First-principles data

According to r2SCAN+U, with HSE06's ε∞, MgNiP2O7 (space group P1) has a largest g33 over all crystal orientations of 93.6 mV m/N, a maximum thickness-mode coupling k_t² for longitudinal bulk acoustic waves of 4.0 %, a maximum thickness-shear electromechanical coupling coefficient k² of 10.0 % and a max. harvester FoM e31,f²/ε of 10.2 GPa.